Calculated properties

r2SCAN+U+rVV10 predicts that TiNb3O6 (#148) has a net magnetic moment μ of 0.00 Bohr magnetons per atom.
r2SCAN+rVV10 gives InFeB2O6 (#148) (ε = +2% along [11-20], all other strain components zero) (remark: not the ground state) a net magnetic moment μ of 0.50 Bohr magnetons per atom.
r²SCAN gives Mg3MnTe4 (#215) a net magnetic moment μ of 0.00 Bohr magnetons per atom.
HSE gives the (100) surface of LaCoBC (#129) (film 9.3 angstroms in thickness) (remark: doubtful: the cells may be in different spin or electronic states, so their differences needn't come from the stated change) a net magnetic moment μ of 0.35 Bohr magnetons per atom.
r²SCAN gives YZnGaO4 (#12) a net magnetic moment μ of 0.00 Bohr magnetons per atom.
r2SCAN+U gives CoFeF4 (Pnc2) a net magnetic moment μ of 0.00 Bohr magnetons per atom.
r²SCAN predicts that Ta5VPt2 (#115) (opposite spins on successive (110) layers) has a net magnetic moment μ of 0.00 Bohr magnetons per atom.
r²SCAN predicts that Cs3LiIrO4 (#15) has a net magnetic moment μ of 0.00 Bohr magnetons per atom.
r²SCAN gives Zr2RuAl3 (#194) a net magnetic moment μ of 0.09 Bohr magnetons per atom.
r2SCAN+U predicts that Rb2NaCrOF5 (#42) has a net magnetic moment μ of 0.20 Bohr magnetons per atom.
r²SCAN gives PbBi6O12 (#148) (remark: the magnetic order is undecided) a net magnetic moment μ of 0.10 Bohr magnetons per atom.
r2SCAN+rVV10 gives manganese tetrathiomolybdate (#35) a net magnetic moment μ of 0.00 Bohr magnetons per atom.